First-principles data

MgFePt₂ in P4/mmm
functional: DFT (PBEsol)
unit cell volume: 57.55 Å³
number of atoms in the cell: 4

AcTe in Pm-3m
functional: DFT (PBE)
unit cell volume (2 atoms): 67.42 Å³

Ru2Ga in Cmmm
functional: MACE-MPA-0 (machine-learned potential)
unit cell volume (Z = 2): 87.20 Å³

LiAgPb₂S₃ in Cm
functional: hybrid DFT (HSE06)
unit cell volume: 342.3 Å³
number of atoms in the cell: 14

BaTeF₆ in C2/m
functional: DFT (PBEsol)
unit cell volume: 399.3 Å³
number of formula units Z: 2
volume per atom: 24.95 Å³

TlAsF₆ in R3̄
functional: hybrid DFT (HSE06)
unit cell volume (hexagonal axes): 395.7 Å³
number of atoms in the cell: 24

MoTe₂ in C2/m
functional: rVV10
unit cell volume: 323.1 Å³
number of formula units Z: 4
volume per atom: 26.92 Å³

SO₂ in Aea2
functional: HSE06+D3
unit cell volume: 227.9 Å³
number of formula units Z: 4

Cs₄CuAg₃O₄ in Fmm2
functional: DFT-LDA
unit cell volume (48 atoms): 1178 Å³

ScMnSi in P6̄2m
functional: r2SCAN+rVV10
unit cell volume: 147.0 Å³
number of formula units Z: 3

InGaSb₂ in R3m
functional: SevenNet-l3i5 (machine-learned potential)
unit cell volume (hexagonal axes): 801.7 Å³
number of formula units Z: 6
volume per atom: 33.40 Å³

MnPtAgPb in F4̄3m
functional: DFT (PBEsol)
unit cell volume: 284.0 Å³
number of atoms in the cell: 16
volume per atom: 17.75 Å³

K₃NaPb₂O₆ in C2/m
functional: DFT (r2SCAN)
unit cell volume: 367.7 Å³
number of atoms in the cell: 24

PbBiTe₄ in P3̄m1
functional: r2SCAN+rVV10
unit cell volume: 411.0 Å³
number of atoms in the cell: 12
volume per atom: 34.25 Å³

tolovkite (IrSbS)
functional: r2SCAN+D4
unit cell volume: 221.6 Å³
number of formula units Z: 4

Ta₆O in C2/m
functional: DFT (r2SCAN)
unit cell volume (14 atoms): 227.8 Å³

Ga₂NP in P4̄m2
functional: RPBE
unit cell volume (Z = 1): 66.68 Å³

ScGa₃O₆ in Cm
functional: PET-OMAD-S (machine-learned potential)
unit cell volume: 211.4 Å³
number of atoms in the cell: 20

BaRhGa6 in P4/mmm
functional: DFT (r2SCAN)
unit cell volume: 159.0 Å³
number of formula units Z: 1

hcp Gd
functional: RPBE
unit cell volume (2 atoms): 70.76 Å³

AlOCl in Pca21
functional: r2SCAN+rVV10
unit cell volume (12 atoms): 220.2 Å³

RuCoInAl in P4mm
functional: MACE-MPA-0 (machine-learned potential)
unit cell volume: 57.71 Å³
number of atoms in the cell: 4
volume per atom: 14.43 Å³

LiBa₂Fe₂N₃ in C2/c
functional: DFT (r2SCAN)
unit cell volume (32 atoms): 549.1 Å³
volume per atom: 17.16 Å³

Ga4TeSe2S in Pm
functional: DFT-LDA
unit cell volume: 197.3 Å³
number of atoms in the cell: 8

TaW₂B₄ in Immm
functional: DFT (r2SCAN)
unit cell volume: 137.2 Å³
number of formula units Z: 2
volume per atom: 9.800 Å³

Mn₆InGaC₂ in Fm3̄m
functional: DFT (r2SCAN)
unit cell volume: 521.6 Å³
number of atoms in the cell: 40
volume per atom: 13.04 Å³

Ba₃In₄O₉ in R3̄
functional: DFT (PBEsol)
unit cell volume (hexagonal axes, 48 atoms): 733.9 Å³

Ta₄Mo₂C₃ in P3m1
functional: DFT (PBEsol)
unit cell volume: 118.5 Å³
number of formula units Z: 1
volume per atom: 13.17 Å³

orthorhombic CaCl₂ in Pnnm
functional: DFT-LDA
unit cell volume: 152.7 Å³
number of formula units Z: 2

Ga₂AlAsSb₂ in Imm2
functional: DFT (PBEsol)
unit cell volume (12 atoms): 319.5 Å³
volume per atom: 26.62 Å³

MgTiF₆ in C2/m
functional: rev-vdW-DF2
unit cell volume (16 atoms): 222.6 Å³

SiGe in P3m1
functional: DFT (PBEsol)
unit cell volume: 257.2 Å³
number of formula units Z: 6
volume per atom: 21.43 Å³